Simulation summary

Mg5Cu3 (space group Cmmm) by r2SCAN -> unit cell volume 267.1 Å³, number of atoms in the cell 16
α-lead tetrafluorostannate by r2SCAN -> unit cell volume 195.1 Å³, number of formula units Z 2
BaSrIn2Sb2 (space group P-3m1) by r2SCAN -> unit cell volume 210.2 Å³, number of formula units Z 1
Ca3Co4Ge4 (space group I-43m) by r2SCAN -> conventional cell volume (22 atoms) 377.7 Å³